First-principles data

DFT (PBEsol) predicts that a 2D sheet of Bi5SbSeTe8 (biaxial in-plane strain ε = -2%) has an electron affinity of 4.24 eV. a learned potential, Reuss's bound at 300 K, on a structure that the potential relaxed and DFT didn't gives Ba4SrRh6Sb6 [Im-3m] a Reuss bulk modulus at 300 K by a learned potential of 74.9 GPa. r2SCAN+rVV10 gives Ca6GeBi2 [P-62m] a formation energy of -0.81 eV/atom. GFN1-xTB (tight binding) predicts that luzonite-type InGa3P4 [P-43m] has a volume of 23.1 Å³/atom.